PBEsol predicts that cubic CdAg [Pm3̄m] has a unit cell volume (2 atoms) of 35.60 Å³.

r2SCAN gives tetragonal NiLiHf [I4mm] a volume of the unit cell of 90.56 Å³, a number of atoms in the cell of 6 and a volume per atom of 15.09 Å³.

LDA gives cubic RuNbP [F4̄3m] a unit cell volume (Z = 4) of 189.4 Å³.

PET-OMat-S (machine-learned potential) gives monoclinic Ni₅Pt₄Co₂Fe₂ [Cm] a unit-cell volume (26 atoms) of 328.9 Å³.

SevenNet-0 (machine-learned potential) gives orthorhombic Si₂N₂O [Cmc2₁] a unit cell volume (20 atoms) of 243.6 Å³.

HSE06 gives Sc2P [P4/nmm] a unit cell volume of 110.6 Å³ and a number of formula units Z of 2.

PET-OMAD-S+D3(BJ) (machine-learned potential) gives cubic BaSnO3 [Pm-3m] a volume of the conventional unit cell of 68.87 Å³ and a number of atoms in the cell of 5.

SevenNet-l3i5 (machine-learned potential) gives cubic SnPbSr₂O₆ [Fm3̄m] a unit-cell volume of 596.1 Å³, a number of formula units Z of 4 and a volume per atom of 14.90 Å³.

r2SCAN predicts that Cu3Si [C2/m] has a cell volume V (Z = 2) of 93.28 Å³.

SevenNet-0 (machine-learned potential) predicts that monoclinic PtPdFe₂Te₈ [C2/m] has a unit cell volume (24 atoms) of 586.7 Å³.

revTPSS predicts that SrZnBi2 [I4/mmm] has a cell volume V of 457.8 Å³ and a number of atoms in the cell of 16.

MACE-MPA-0 (machine-learned potential) gives orthorhombic Ru₂Ti [Cmcm] a volume of the unit cell (Z = 4) of 170.9 Å³ and a volume per atom of 14.24 Å³.

r2SCAN+rVV10 predicts that monoclinic SnGaSbSe₅ [P2₁/m] has a unit cell volume (32 atoms) of 851.2 Å³.

LAK predicts that tetragonal MoO₂ has a unit cell volume (6 atoms) of 70.70 Å³.

PBEsol predicts that monoclinic AuYBaTe₃ [P2₁/m] has a cell volume (12 atoms) of 380.3 Å³.

PET-OMat-S (machine-learned potential) predicts that tetragonal NbV₄Si₄ [I4/m] has a unit cell volume of 258.8 Å³, a number of formula units Z of 2 and a volume per atom of 14.38 Å³.